First-principles data

| compound | method | remark | n-SBH [eV] | p-SBH [eV] |
|---|---|---|---|---|
| cubic VH2 (111)/trigonal GeO2 (10-11) | r2SCAN+rVV10 with HSE06 band edges | this method failed a lab check: a barrier's change between two metals on one substrate | 1.52 | 3.91 |